TaNbC2 (tantalum niobium carbide) (Pmmn) by MACE-MPA-0 (machine-learned potential) -> bulk modulus K 355 GPa
α-silicon nitride, O dopant on a N site (ON), 6c site (0.0, 0.69, 0.04) by r²SCAN with HSE06 band edges -> (+/-) level relative to the valence band maximum 4.21 eV, (+/-) level's depth below the conduction band minimum 1.92 eV
NbCoP (Pnma) by r2SCAN -> orbital-resolved DOS at EF for Nb 4d (eV⁻¹ per Nb atom) 0.62, orbital-resolved DOS at EF for Co 3d (eV⁻¹ per Co atom) 0.56, orbital-resolved DOS at EF for P 3p (eV⁻¹ per P atom) 0.078
Ag3AuSeS (I213) by HSE06 -> calculated direct gap Eg^dir 1.01 eV, calculated Eg (with SOC) 1.02 eV, calculated minimum direct band gap with spin-orbit coupling 1.02 eV
NaAcCr2O8 (sodium actinium chromium oxide) (I-4m2) by r2SCAN -> electron eff. mass (ab plane) 1.5 m₀, me*[001] 1.6 m₀
K4AuCuAsP (Cm), under an applied pressure of 1 GPa by HSE06 -> atomic volume 27 Å³ per atom
HfCo6Si4 (hafnium cobalt silicide) (P-6m2) by r2SCAN -> logarithmic derivative of the magnetic moment with respect to volume 6.02, bulk modulus 215 GPa
Tl2RuOF5 (I4mm) by r2SCAN -> net spin moment 0.0 μ_B/atom
Mn2CrTe4 (manganese chromium telluride) (Imma) by r²SCAN+rVV10 -> average Bader volume per Mn atom 13.1 Å^3, average Bader volume per Cr atom 13.0 Å^3, average Bader volume per Te atom 34.9 Å^3
CuInAlGa3O8 (R3m) by PBEsol -> enthalpy of formation -1.9 eV atom⁻¹
Cs2MnTiSe4 (cesium manganese titanium selenide) (Fddd), calculated at 300 K by r²SCAN+rVV10 -> third- to second-order force ratio F3/F2 in percent at classical thermal displacements 20, four-phonon scattering as a percentage of all scattering of heat-carrying phonons 16, percent of lattice heat conduction due to interband phonon tunneling 17
Sr2SnN (strontium tin nitride) (Cmcm) by r²SCAN+rVV10 -> enthalpy of formation -0.7 eV atom⁻¹
AuRhO2 (gold rhodium oxide) (P63/mmc), calculated at 600 K by r2SCAN -> third- to second-order force ratio F3/F2 in percent at classical thermal displacements 20, four-phonon scattering as a percentage of all scattering of heat-carrying phonons 17, percent of lattice heat conduction due to interband phonon tunneling 1
SrMn2B6 (Immm) by r2SCAN -> net spin moment 0.0 μ_B/atom
interfacial C occupying the N site at the Pd(001)/GaN(0001) contact, incorporated dose: 1.42x10^14 at/cm2 by HSE06 (remark: a coarse k-mesh; a lone dopant may differ; an idealized interface; the same calculation in r2SCAN failed its lab check on Si and Ge) -> ΔφBn, doped minus clean interface -0.02 eV
RaZrV2O8 (P-3m1) by r²SCAN shifted to the HSE06 gap -> refractive index perpendicular to the c axis at 589 nm 1.95, nc(589 nm) 2.01
Lu2MoO6 (lutetium molybdenum oxide) (C2/c) by r2SCAN -> wavenumber of the most intense infrared band 718 1/cm, IR intensity of the most intense mode 1138 km/mol, sum of infrared (IR) band intensities 8084 km/mol, largest ωLO among the polar modes 880 1/cm
(101)-oriented C2H2F3KO4S surface (P21/c), top layer F (out of KHSF), then C (out of COF), a half layer of F, OF (out of COF), H, C, 2 O, O, KHSF, KHS (out of KHSF) and O by r²SCAN+rVV10 -> specific surface energy 0.2 J m-2
amorphous Hf38Zr29La21Al12 oxide by r²SCAN+rVV10 (remark: a learned potential made the glass) -> mass per unit volume 6.90 g/cc
Si2H6Cl5SeTa (Cmc21) by r²SCAN+D3(BJ) -> enthalpy of formation -0.7 eV atom⁻¹
Y5SiS5 (C2/m) by r2SCAN -> ε1 at 633 nm 5.3, optical dielectric constant (imaginary part, 633 nm) 5.8
Li2MnUSe4 (P2/m) by r2SCAN -> Vzz at the Mn nucleus 0.69 ×10²¹ V/m², asymmetry parameter of the electric field gradient at Mn 0.81, Mn NQCC (absolute value) 5.49 MHz, highest zero-field quadrupole resonance frequency of the Mn nuclei 1.50 MHz
NiB (nickel monoboride) (Pnma) by r2SCAN -> theoretical density 7.28 g/cc, decomposition energy (negative if stable) 9 meV atom⁻¹, atomisation energy per atom 5.63 eV atom⁻¹, Fermi-level density of states 0.36 per eV per atom; vs experiment: NiB (CrB type, Cmcm): density = 7.13 g/cm³
NaCuZr2F11 (sodium copper zirconium fluoride) (P-1) by r2SCAN -> dNN(Cu–F) 1.90 angstrom, dNN(Zr–F) 1.95 angstrom, dNN(Na–F) 2.20 angstrom